Computed values

1. ScTiAl6 in P4/mmm: DFT (r2SCAN) plasma energy 5.06 eV, v_F,rms 6.79 ×10⁵ m/s, product of resistivity and mean free path 15.0 ×10⁻¹⁶ Ω m², minimum unscreened plasma frequency 5.04 eV, maximum plasma frequency 5.08 eV, ρλ product along the best axis 14.6 ×10⁻¹⁶ Ω m²
2. Cr3Ir5 in I4/mmm: DFT (r2SCAN) plasma energy 4.44 eV, v_F,rms 3.95 ×10⁵ m/s, product of resistivity and mean free path 10.6 ×10⁻¹⁶ Ω m², minimum unscreened plasma frequency 2.90 eV, maximum plasma frequency 5.03 eV, ρλ product along the best axis 8.35 ×10⁻¹⁶ Ω m²
3. MgCuIn in Pnma: DFT (r2SCAN) plasma energy 5.70 eV, v_F,rms 8.83 ×10⁵ m/s, product of resistivity and mean free path 14.1 ×10⁻¹⁶ Ω m², minimum unscreened plasma frequency 5.30 eV, maximum plasma frequency 5.93 eV, ρλ product along the best axis 12.5 ×10⁻¹⁶ Ω m²
4. Ti5BSb3 in P63/mcm: DFT (r2SCAN) plasma energy 2.17 eV, v_F,rms 2.93 ×10⁵ m/s, product of resistivity and mean free path 31.9 ×10⁻¹⁶ Ω m², minimum unscreened plasma frequency 2.09 eV, maximum plasma frequency 2.32 eV, ρλ product along the best axis 27.7 ×10⁻¹⁶ Ω m²
5. Y3Sc in P-6m2: DFT (r2SCAN) plasma energy 2.62 eV, v_F,rms 3.30 ×10⁵ m/s, product of resistivity and mean free path 24.8 ×10⁻¹⁶ Ω m², minimum unscreened plasma frequency 2.54 eV, maximum plasma frequency 2.66 eV, ρλ product along the best axis 24.2 ×10⁻¹⁶ Ω m²
6. TaMo5 in P4/mmm: DFT (r2SCAN) plasma energy 7.15 eV, v_F,rms 8.05 ×10⁵ m/s, product of resistivity and mean free path 8.17 ×10⁻¹⁶ Ω m², minimum unscreened plasma frequency 6.92 eV, maximum plasma frequency 7.26 eV, ρλ product along the best axis 8.16 ×10⁻¹⁶ Ω m²
7. FeNi3 in R-3m: DFT (r2SCAN) plasma energy 6.77 eV, v_F,rms 4.79 ×10⁵ m/s, product of resistivity and mean free path 6.38 ×10⁻¹⁶ Ω m², minimum unscreened plasma frequency 5.72 eV, maximum plasma frequency 7.24 eV, ρλ product along the best axis 5.21 ×10⁻¹⁶ Ω m²
8. ScRu2Sn in Fm-3m: DFT (r2SCAN) plasma energy 3.91 eV, v_F,rms 3.23 ×10⁵ m/s, product of resistivity and mean free path 11.5 ×10⁻¹⁶ Ω m²
9. K3Ce3MgS8 in R-3m: r²SCAN+rVV10 plasma energy 0.16 eV, v_F,rms 0.15 ×10⁵ m/s, product of resistivity and mean free path 333 ×10⁻¹⁶ Ω m², minimum unscreened plasma frequency 0.02 eV, maximum plasma frequency 0.20 eV, ρλ product along the best axis 224 ×10⁻¹⁶ Ω m²
10. Ti3Nb3Au2 in R32: DFT (r2SCAN) plasma energy 2.31 eV, v_F,rms 2.55 ×10⁵ m/s, product of resistivity and mean free path 27.1 ×10⁻¹⁶ Ω m², minimum unscreened plasma frequency 2.27 eV, maximum plasma frequency 2.33 eV, ρλ product along the best axis 27.1 ×10⁻¹⁶ Ω m²
11. La3ZrAl8 in R3m: DFT (r2SCAN) plasma energy 2.24 eV, v_F,rms 2.78 ×10⁵ m/s, product of resistivity and mean free path 29.7 ×10⁻¹⁶ Ω m², minimum unscreened plasma frequency 1.99 eV, maximum plasma frequency 2.35 eV, ρλ product along the best axis 26.4 ×10⁻¹⁶ Ω m²
12. SrZnGa2Si in Imm2: DFT (r2SCAN) plasma energy 4.23 eV, v_F,rms 8.01 ×10⁵ m/s, product of resistivity and mean free path 23.5 ×10⁻¹⁶ Ω m², minimum unscreened plasma frequency 3.04 eV, maximum plasma frequency 5.19 eV, ρλ product along the best axis 16.1 ×10⁻¹⁶ Ω m²
13. KLi2Cu2As2 in R-3m: DFT (r2SCAN) plasma energy 3.92 eV, v_F,rms 8.30 ×10⁵ m/s, product of resistivity and mean free path 27.0 ×10⁻¹⁶ Ω m², minimum unscreened plasma frequency 0.09 eV, maximum plasma frequency 4.80 eV, ρλ product along the best axis 18.0 ×10⁻¹⁶ Ω m²
14. Ti5Rh4Ir in P4/mmm: DFT (r2SCAN) plasma energy 4.43 eV, v_F,rms 3.62 ×10⁵ m/s, product of resistivity and mean free path 10.1 ×10⁻¹⁶ Ω m², minimum unscreened plasma frequency 4.13 eV, maximum plasma frequency 4.97 eV, ρλ product along the best axis 8.51 ×10⁻¹⁶ Ω m²
15. CaAu3Al3 in P21/m: DFT (r2SCAN) plasma energy 4.11 eV, v_F,rms 5.84 ×10⁵ m/s, product of resistivity and mean free path 18.2 ×10⁻¹⁶ Ω m², minimum unscreened plasma frequency 3.56 eV, maximum plasma frequency 4.83 eV, ρλ product along the best axis 13.5 ×10⁻¹⁶ Ω m²
16. IrAuZn in P4/nmm: DFT (r2SCAN) plasma energy 5.69 eV, v_F,rms 5.44 ×10⁵ m/s, product of resistivity and mean free path 10.4 ×10⁻¹⁶ Ω m², minimum unscreened plasma frequency 3.69 eV, maximum plasma frequency 6.46 eV, ρλ product along the best axis 8.31 ×10⁻¹⁶ Ω m²
17. SmPtGa in Pnma: DFT (r2SCAN) plasma energy 3.77 eV, v_F,rms 4.50 ×10⁵ m/s, product of resistivity and mean free path 16.8 ×10⁻¹⁶ Ω m², minimum unscreened plasma frequency 3.13 eV, maximum plasma frequency 4.15 eV, ρλ product along the best axis 14.1 ×10⁻¹⁶ Ω m²
18. Bi6Ti3RuO18 in P1: DFT (r2SCAN) plasma energy 0.73 eV, v_F,rms 1.26 ×10⁵ m/s, product of resistivity and mean free path 126 ×10⁻¹⁶ Ω m², minimum unscreened plasma frequency 0.06 eV, maximum plasma frequency 0.92 eV, ρλ product along the best axis 75.7 ×10⁻¹⁶ Ω m²
19. Cu3Nb(PO4)4 in Pm: DFT (r2SCAN) plasma energy 0.76 eV, v_F,rms 1.87 ×10⁵ m/s, product of resistivity and mean free path 171 ×10⁻¹⁶ Ω m², minimum unscreened plasma frequency 0.01 eV, maximum plasma frequency 1.08 eV, ρλ product along the best axis 82.1 ×10⁻¹⁶ Ω m²
20. LaYPd5Ge2 in P4/mmm: DFT (r2SCAN) plasma energy 3.53 eV, v_F,rms 4.92 ×10⁵ m/s, product of resistivity and mean free path 20.9 ×10⁻¹⁶ Ω m², minimum unscreened plasma frequency 3.42 eV, maximum plasma frequency 3.59 eV, ρλ product along the best axis 19.7 ×10⁻¹⁶ Ω m²
21. Ca3NiIn3Si2 in P-62m: DFT (r2SCAN) plasma energy 3.20 eV, v_F,rms 5.66 ×10⁵ m/s, product of resistivity and mean free path 29.2 ×10⁻¹⁶ Ω m², minimum unscreened plasma frequency 3.14 eV, maximum plasma frequency 3.31 eV, ρλ product along the best axis 24.5 ×10⁻¹⁶ Ω m²
22. L12 Cu3Zn: DFT (r2SCAN) plasma energy 9.14 eV, v_F,rms 11.6 ×10⁵ m/s, product of resistivity and mean free path 6.96 ×10⁻¹⁶ Ω m²
23. Y8AuTe4Se3 in R-3m: r²SCAN+rVV10 plasma energy 2.68 eV, v_F,rms 3.65 ×10⁵ m/s, product of resistivity and mean free path 27.6 ×10⁻¹⁶ Ω m², minimum unscreened plasma frequency 2.34 eV, maximum plasma frequency 2.84 eV, ρλ product along the best axis 24.8 ×10⁻¹⁶ Ω m²
24. Hf3Zn7Al2 in R-3m: DFT (r2SCAN) plasma energy 2.96 eV, v_F,rms 3.89 ×10⁵ m/s, product of resistivity and mean free path 24.4 ×10⁻¹⁶ Ω m², minimum unscreened plasma frequency 2.75 eV, maximum plasma frequency 3.06 eV, ρλ product along the best axis 22.9 ×10⁻¹⁶ Ω m²